First-principles data

Q: What does r2SCAN+rVV10 give for C26H32N2 (space group P-1)?
A: The ⟨V$_{Bader}$⟩(C) is 9.4 Å3, the ⟨V$_{Bader}$⟩(H) is 6.8 Å3 and the ⟨V$_{Bader}$⟩(N) is 9.8 Å3.

Task: estimate the r2SCAN+rVV10 result for Cd$_{2}$Rb$_{2}$Se$_{2}$S (space group C2/m).
Answer: ⟨V$_{Bader}$⟩(Rb) 29.3 Å3, ⟨V$_{Bader}$⟩(Cd) 21.4 Å3, ⟨V$_{Bader}$⟩(Se) 40.1 Å3 and ⟨V$_{Bader}$⟩(S) 33.1 Å3